* NpKCs₂O₅ (Immm): r2SCAN energy above the convex hull 29 meV/atom, energy of cohesion 4.68 eV/atom, crystal density 5.45 g/cm³, formation enthalpy with spin-orbit coupling -2.412 eV/atom
* PtNi₃(110) (Pmmm), outermost layer PtNi3, subsurface PtNi3: r2SCAN workfunction 4.97 eV